First-principles data

Calculations on Zn2CdHgTe2Se2 in C2 with PBEsol+D3 (remark: doubtful: it includes the strain energy of another functional's geometry) yield an energy of mixing ΔE_mix (reference states: Zn₂CdHgSe₄ and Zn₂CdHgTe₄, both in space group I4̄2m) of 7.838 meV per atom.